Simulation summary

1. HfMn3Zn8 (P3m1): PBEsol+DMFT calculated band gap E_g 0.00 eV
2. calcium iron lead oxide Ca3Fe2PbO9 (P-3m1), on the lattice of Ba3Fe2PbO9: LDA calculated band gap E_g 0.00 eV
3. sodium indium iodide NaIn2I3 (Immm): HSE calculated band gap E_g 2.15 eV
4. rubidium antimonide RbSb (P212121): r²SCAN calculated band gap E_g 0.82 eV; vs experimental value: band gap 0.88 eV